Calculated properties

Within DFT-r2SCAN, La4Al2O9 (P21/c) is found to have an electrons per atom (filled shells, O 2p) of 4.9 and a band centre from the valence band top (filled shells, O 2p) of -1.37 eV.
AlCa4Si3 (Pmm2) was studied in DFT-r2SCAN, where its electrons per atom (filled shells, Al 3p) equals 2.9, its band centre from the Fermi level (filled shells, Al 3p) equals -1.98 eV, its electrons per atom (filled shells, Si 3p) equals 3.7 and its band centre from the Fermi level (filled shells, Si 3p) equals -2.51 eV.
Within r²SCAN+rVV10, GaSeCl (Pmn21) is found to have an electrons per atom (filled shells, Ga 4s) of 1.0, a band centre from the valence band top (filled shells, Ga 4s) of -6.68 eV, an electrons per atom (filled shells, Ga 4p) of 1.7, an electrons per atom (filled shells, Se 4p) of 4.3, a band centre from the valence band top (filled shells, Se 4p) of -2.00 eV and an electrons per atom (filled shells, Cl 3p) of 5.4.
PdSr2Ge (Amm2) was studied in DFT-r2SCAN, where its electrons per atom (filled shells, Pd 4d) equals 9.6, its band centre from the Fermi level (filled shells, Pd 4d) equals -3.03 eV, its electrons per atom (filled shells, Ge 4s) equals 1.7, its band centre from the Fermi level (filled shells, Ge 4s) equals -8.24 eV, its electrons per atom (filled shells, Ge 4p) equals 3.9 and its band centre from the Fermi level (filled shells, Ge 4p) equals -1.85 eV.
Within r²SCAN+rVV10, C14H13BN6ORuS (P-1) is found to have an electrons per atom (filled shells, S 3p) of 3.7 and a band centre from the valence band top (filled shells, S 3p) of -4.48 eV.
Ga2RhCoLa (P21/m) was studied in DFT-r2SCAN, where its electrons per atom (filled shells, Rh 4d) equals 8.4, its band centre from the Fermi level (filled shells, Rh 4d) equals -2.53 eV, its electrons per atom (filled shells, Ga 4s) equals 1.2, its band centre from the Fermi level (filled shells, Ga 4s) equals -6.70 eV, its electrons per atom (filled shells, Ga 4p) equals 2.2 and its band centre from the Fermi level (filled shells, Ga 4p) equals -2.84 eV.
RhNiHfSc (F-43m) was studied in DFT-r2SCAN, where its electrons per atom (filled shells, Sc 3d) equals 1.8, its band centre from the Fermi level (filled shells, Sc 3d) equals -2.68 eV, its electrons per atom (filled shells, Hf 5d) equals 3.0, its band centre from the Fermi level (filled shells, Hf 5d) equals -2.87 eV, its electrons per atom (filled shells, Ni 3d) equals 8.9 and its band centre from the Fermi level (filled shells, Ni 3d) equals -2.15 eV.
Within r²SCAN+rVV10, GaBa2AsTe5 (Pnma) is found to have an electrons per atom (filled shells, Te 5p) of 4.7 and a band centre from the valence band top (filled shells, Te 5p) of -1.55 eV.